Computed values

At the PBE+D3 level, Al6AsSb5 (Cm) shows a unit cell volume (24 atoms) of 688.4 Å³. According to DFT (PBEsol), MnCo5Pd2 (I4/mmm) has a unit cell volume (16 atoms) of 189.7 Å³.